Simulation summary

- InGeTe$_{3}$ (space group No. 148): r2SCAN+rVV10 elastic stiffness constant C$_{11}$ 77.4 GPa, elastic stiffness constant C$_{12}$ 26.0 GPa, elastic stiffness constant C$_{13}$ 9.9 GPa, elastic stiffness constant C$_{33}$ 28.5 GPa, elastic stiffness constant C$_{44}$ 8.2 GPa, elastic stiffness constant C$_{14}$ 0.0 GPa
- Sr3Pd3In (space group Cmcm): r2SCAN elastic stiffness constant C$_{44}$ 20.5 GPa, elastic stiffness constant C$_{55}$ 21.8 GPa, elastic stiffness constant C$_{66}$ 23.6 GPa
- SrAu$_{6}$Sn$_{2}$ (space group No. 123): r2SCAN elastic stiffness constant C$_{11}$ 115 GPa, elastic stiffness constant C$_{12}$ 53.7 GPa, elastic stiffness constant C$_{13}$ 76.7 GPa, elastic stiffness constant C$_{33}$ 130 GPa, elastic stiffness constant C$_{44}$ 19.2 GPa, elastic stiffness constant C$_{66}$ 5.1 GPa
- AgPdF6 (space group Cc): r2SCAN and HSE06 elastic stiffness constant C$_{44}$ 29.9 GPa, elastic stiffness constant C$_{55}$ 16.4 GPa, elastic stiffness constant C$_{66}$ 14.4 GPa, elastic stiffness constant C$_{15}$ 6.9 GPa, elastic stiffness constant C$_{25}$ -7.1 GPa, elastic stiffness constant C$_{35}$ 3.8 GPa
- Cr3Te2S2 (space group C2/m): r2SCAN elastic stiffness constant C$_{44}$ 29.4 GPa, elastic stiffness constant C$_{55}$ 20.3 GPa, elastic stiffness constant C$_{66}$ 35.0 GPa, elastic stiffness constant C$_{15}$ 0.5 GPa, elastic stiffness constant C$_{25}$ 0.4 GPa, elastic stiffness constant C$_{35}$ -5.8 GPa
- AgAu$_{2}$Al$_{2}$ (space group No. 2): r2SCAN elastic stiffness constant C$_{45}$ -3.2 GPa, elastic stiffness constant C$_{46}$ 7.1 GPa, elastic stiffness constant C$_{56}$ 1.9 GPa
- La2Rh4P3 (space group I-4m2): r2SCAN elastic stiffness constant C$_{11}$ 239 GPa, elastic stiffness constant C$_{12}$ 120 GPa, elastic stiffness constant C$_{13}$ 104 GPa, elastic stiffness constant C$_{33}$ 270 GPa, elastic stiffness constant C$_{44}$ 54.3 GPa, elastic stiffness constant C$_{66}$ 74.8 GPa
- Rb$_{3}$GePSe$_{7}$ (space group No. 2): r2SCAN+rVV10 elastic stiffness constant C$_{45}$ 0.0 GPa, elastic stiffness constant C$_{46}$ -0.2 GPa, elastic stiffness constant C$_{56}$ 1.4 GPa
- Ca$_{2}$ZnP$_{2}$ (space group No. 36): r2SCAN elastic stiffness constant C$_{44}$ 34.7 GPa, elastic stiffness constant C$_{55}$ 47.7 GPa, elastic stiffness constant C$_{66}$ 45.4 GPa
- Sr$_{5}$TaN$_{4}$F$_{2}$ (space group No. 38): r2SCAN elastic stiffness constant C$_{44}$ 18.9 GPa, elastic stiffness constant C$_{55}$ 25.9 GPa, elastic stiffness constant C$_{66}$ 31.1 GPa
- NiAs-type NiTe (space group No. 194): r2SCAN elastic stiffness constant C$_{11}$ 115 GPa, elastic stiffness constant C$_{12}$ 38.4 GPa, elastic stiffness constant C$_{13}$ 21.5 GPa, elastic stiffness constant C$_{33}$ 96.0 GPa, elastic stiffness constant C$_{44}$ 28.1 GPa
- MgAg$_{4}$Ga$_{4}$ (space group No. 12): r2SCAN elastic stiffness constant C$_{55}$ 17.1 GPa, elastic stiffness constant C$_{66}$ 16.7 GPa, elastic stiffness constant C$_{25}$ 9.0 GPa, elastic stiffness constant C$_{35}$ -5.9 GPa, elastic stiffness constant C$_{46}$ 5.0 GPa
- C5H6O4Zn (space group P2/c): r2SCAN+rVV10 elastic stiffness constant C$_{46}$ 3.8 GPa
- GeB4O7 (space group Pmn21): r2SCAN elastic stiffness constant C$_{11}$ 308 GPa, elastic stiffness constant C$_{12}$ 69.2 GPa, elastic stiffness constant C$_{13}$ 30.1 GPa, elastic stiffness constant C$_{22}$ 344 GPa, elastic stiffness constant C$_{23}$ 28.6 GPa, elastic stiffness constant C$_{33}$ 346 GPa
- SrAg$_{2}$(CO$_{3}$)$_{2}$ (space group No. 147): r2SCAN+rVV10 (remark: elastically unstable) elastic stiffness constant C$_{11}$ 111 GPa, elastic stiffness constant C$_{12}$ 68.9 GPa, elastic stiffness constant C$_{13}$ 33.8 GPa, elastic stiffness constant C$_{33}$ 41.2 GPa, elastic stiffness constant C$_{44}$ -8.5 GPa, elastic stiffness constant C$_{14}$ -4.9 GPa
- Ba3Sc2ZrO9 (space group P-3m1): r2SCAN elastic stiffness constant C$_{11}$ 225 GPa, elastic stiffness constant C$_{12}$ 86.5 GPa, elastic stiffness constant C$_{13}$ 98.0 GPa, elastic stiffness constant C$_{33}$ 212 GPa, elastic stiffness constant C$_{44}$ 78.7 GPa, elastic stiffness constant C$_{14}$ -15.2 GPa
- LiGaGeO$_{4}$ (space group No. 148): r2SCAN elastic stiffness constant C$_{11}$ 127 GPa, elastic stiffness constant C$_{12}$ 67.7 GPa, elastic stiffness constant C$_{13}$ 44.3 GPa, elastic stiffness constant C$_{33}$ 176 GPa, elastic stiffness constant C$_{44}$ 31.5 GPa, elastic stiffness constant C$_{14}$ 1.2 GPa
- Li$_{3}$Zn$_{2}$SbO$_{6}$ (space group No. 12): r2SCAN elastic stiffness constant C$_{11}$ 262 GPa, elastic stiffness constant C$_{12}$ 95.8 GPa, elastic stiffness constant C$_{13}$ 40.9 GPa, elastic stiffness constant C$_{22}$ 274 GPa, elastic stiffness constant C$_{23}$ 36.6 GPa, elastic stiffness constant C$_{33}$ 188 GPa
- HfV$_{4}$B$_{2}$ (space group No. 65): r2SCAN elastic stiffness constant C$_{44}$ 122 GPa, elastic stiffness constant C$_{55}$ 133 GPa, elastic stiffness constant C$_{66}$ 123 GPa
- Y2Ir4GaGe3 (space group P-4m2): r2SCAN elastic stiffness constant C$_{11}$ 212 GPa, elastic stiffness constant C$_{12}$ 158 GPa, elastic stiffness constant C$_{13}$ 145 GPa, elastic stiffness constant C$_{33}$ 239 GPa, elastic stiffness constant C$_{44}$ 47.6 GPa, elastic stiffness constant C$_{66}$ 56.8 GPa
- SnTe$_{2}$Se$_{6}$ (space group No. 12): r2SCAN+rVV10 elastic stiffness constant C$_{44}$ 17.3 GPa, elastic stiffness constant C$_{55}$ 22.0 GPa, elastic stiffness constant C$_{66}$ 20.3 GPa, elastic stiffness constant C$_{15}$ 9.7 GPa, elastic stiffness constant C$_{25}$ 6.6 GPa, elastic stiffness constant C$_{35}$ 15.2 GPa
- Nb$_{12}$InSb$_{3}$ (space group No. 47): r2SCAN elastic stiffness constant C$_{11}$ 291 GPa, elastic stiffness constant C$_{12}$ 121 GPa, elastic stiffness constant C$_{13}$ 112 GPa, elastic stiffness constant C$_{22}$ 290 GPa, elastic stiffness constant C$_{23}$ 117 GPa, elastic stiffness constant C$_{33}$ 291 GPa
- corundum-type Co$_{2}$O$_{3}$: r2SCAN+U elastic stiffness constant C$_{11}$ 486 GPa, elastic stiffness constant C$_{12}$ 166 GPa, elastic stiffness constant C$_{13}$ 186 GPa, elastic stiffness constant C$_{33}$ 434 GPa, elastic stiffness constant C$_{44}$ 217 GPa, elastic stiffness constant C$_{14}$ -23.1 GPa
- Co2MnSe6 (space group C2/m): r2SCAN+rVV10 elastic stiffness constant C$_{44}$ 33.2 GPa, elastic stiffness constant C$_{55}$ 9.0 GPa, elastic stiffness constant C$_{66}$ 8.5 GPa, elastic stiffness constant C$_{15}$ -0.3 GPa, elastic stiffness constant C$_{25}$ 1.3 GPa, elastic stiffness constant C$_{35}$ 10.7 GPa